ZrNb2ON4 (Cmc2_1, No. 36) was studied in SCAN, where its density ρ equals 5.47 g/cm³.
Within r2SCAN, Nb6CoRu (Pm-3, No. 200) is found to have a mean net atomic charge of Nb from Bader analysis of 0.49 e, a mean net atomic charge of Co from Bader analysis of -1.16 e and a mean net atomic charge of Ru from Bader analysis of -1.78 e.
body-centered cubic elemental tantalum (uniaxial strain ∥ [111]: +1.2%) was studied in r2SCAN, where its intrinsic resistivity at 300 K equals 14.8 μΩ-cm. Experiment gives unstrained Ta (Im-3m) a resistivity of 12.45 μΩ cm (293 K).
Within DD-RSH-CAM, Mg on Tb's site in TbPO4 (I41/amd) (remark: further charges may be stable; 4f levels left out) is found to have a trap level E_t − E_v (0/1-) of 2.00 eV and a trap depth E_c − E_t (0/1-) of 8.00 eV.
Within r2SCAN, Y2Ag2US6 (C2/m) is found to have a net magnetization of 0.18 μ_B/atom.
Within r2SCAN, La5C2Cl9 (P-1, No. 2) is found to have a heat of formation of -2.30 eV atom⁻¹.
Within r2SCAN+SOC, electrons in Ag2HgSnTeSe3 (Cm, No. 8) (remark: The undoped crystal's own electrons and holes change the coefficient by 10 μV/K or more up to 10¹⁸ per cm³ at 300 K, up to 10¹⁹ at 600 K and up to 10¹⁹ at 900 K, and the second set's often at heavier doping and lower temperature too. Those values hang on the gap, and on giving electrons and holes the same relaxation time. r2SCAN can close a real gap. HSE06 gives these bands a gap of 0.23 eV) is found to have a Seebeck coefficient S at T = 600 K and doping concentration 1e+18 cm⁻³ of -42 uV/K, a Seebeck coefficient S at T = 600 K and doping concentration 1e+19 cm⁻³ of -81 uV/K and a Seebeck coefficient S at T = 600 K and doping concentration 1e+20 cm⁻³ of -82 uV/K.
a MAX-phase V2GaC (0001)/orthorhombic YF3 (010) junction was studied in r2SCAN+rVV10, where its minimum interfacial distance equals 2.05 Å and its interfacial dipole shift equals 1.11 eV.
Within r2SCAN, Mg8Sn (I4/mmm, No. 139) is found to have a bulk modulus B_0 of 42 GPa.
Within HSE06, C10H8Cl2N2OSV (P-1) is found to have a calculated band gap E_g of 3.44 eV.
Within r2SCAN, SrAg2TeO6 (P21/c) is found to have a magnitude of the Ag spin magnetic moment with spin-orbit coupling of 0.28 μ_B.
The 197Au Mössbauer spectrum of ScAuZnGa (F-43m, No. 216) was studied in r2SCAN, where its Mössbauer quadrupole splitting of gold equals 0.00 mm/s.
K2HgSnSe4 (I-42m, No. 121) was studied in r2SCAN+rVV10, where its electric field gradient (EFG) V_zz at selenium nuclei equals -27.6 ×10²¹ V/m² and its Se quadrupolar asymmetry parameter η_Q equals 0.96.
Within PBEsol, La24Ga7SbO48 (Cm, No. 8) is found to have a density ρ of 6.26 g/cm³ and an E_hull (compound itself excluded from the hull) of 14 meV per atom.
Within r2SCAN, Nb2AlB6 (P6/mmm, No. 191) is found to have a L* (CIELAB colour) of 79, a CIE a* of 1, a CIELAB b* of 5 and a CIELAB chroma of 5.
BeAg2TiS4 (I-42m) was studied in r2SCAN, where its minimum optical phonon frequency ω_min at the Γ point (imaginary modes negative) equals 48.71 cm-1.